Q: What does r2SCAN+D3(BJ) give for HfTeSe (C2/m)?
A: The volume of the unit cell (Z = 4) is 339.5 Å³.